Computed values

[DFT (r2SCAN)] B3 aluminum phosphide: static k value = 9.4; vs experiment: static permittivity 9.8 (zincblende)
[DFT (r2SCAN)] ZnPt3O6 in Cmmm: largest principal value of the r2SCAN BTE lattice thermal conductivity tensor at room temperature = 27.38 W/mK
[DFT (r2SCAN)] La6CoRuSn2 in I4/mmm: formation energy from the elements = -0.52 eV per atom
[r²SCAN+rVV10] AuBiPb2Te2S3 in Pmmn: occupation n_5d per Au atom = 9.6, band center ε_5d − EF of occupied Au states = -4.89 eV, occupation n_5s per Te atom = 1.9, band center ε_5s − EF of occupied Te states = -11.33 eV, occupation n_5p per Te atom = 4.3, band center ε_5p − EF of occupied Te states = -2.80 eV
[MACE-MPA-0 (machine-learned potential)] titanium chromium antimonide Ti6CrSb2 in Amm2, uniaxial ε_[001] = +2%, ε⊥ = 0 (remark: doubtful: it relaxed to a cell whose proportions differ from the given one's by over 8%): strain energy = 3.620 meV atom⁻¹, tension-positive uniaxial stress = 3.229 GPa
[DFT (r2SCAN)] Be5NiO4 in P-4m2: V/N = 7.5 Å^3/atom
[DFT (r2SCAN)] MnPt8 in Immm: DOS at EF with SOC = 1.08 per eV per atom, cohesion energy calculated with SO coupling = 5.14 eV per atom
[r²SCAN+rVV10] C13H11Cl2NO2S in P-1: hole mass 10° off the a-axis = 5.5 m_0, hole mass along an axis tilted 18° from [01−1] = 14 m_0
[r²SCAN+rVV10 with HSE06 band edges] MgO (100) (Fm-3m)/Ca4Al6O13 (100) (I-43m) heterojunction: valence band offset (MgO relative to Ca4Al6O13) = 0.685 eV, conduction band offset (MgO relative to Ca4Al6O13) = 1.78 eV
[hybrid DFT (HSE06)] monoclinic ZrO2 in P21/c, Ca on Zr's site (remark: the host may rearrange around Ca_Zr(0)): net spin moment at charge 0 = 0 μB
[hybrid DFT (HSE06)] KInCr2O8 in R-3: calculated smallest valence-to-conduction band separation at the same k-point = 4.11 eV
[DFT (r2SCAN)] Sc4CoNi2Pd in R-3m: 11 component of the elastic stiffness tensor in Voigt notation = 180 GPa, 12 component of the elastic stiffness tensor in Voigt notation = 76.7 GPa, 13 component of the elastic stiffness tensor in Voigt notation = 76.2 GPa, 33 component of the elastic stiffness tensor in Voigt notation = 181 GPa, 44 component of the elastic stiffness tensor in Voigt notation = 53.0 GPa, 14 component of the elastic stiffness tensor in Voigt notation = -1.3 GPa